Calculated properties

| compound | space group | functional | result |
|---|---|---|---|
| AuAg | #166 | PET-OMat-S (machine-learned potential) | volume of the conventional unit cell (hexagonal axes, Z = 6) 214.2 Å³; volume per atom 17.85 Å³ |
| Rb3SiS3 | C2/m | HSE06 | unit-cell volume 868.0 Å³; number of formula units Z 4; volume per atom 31.00 Å³ |